* Nb2Sn2PtS10 (P-3m1): r²SCAN+D3(BJ) formation energy from the elements -0.82 eV/atom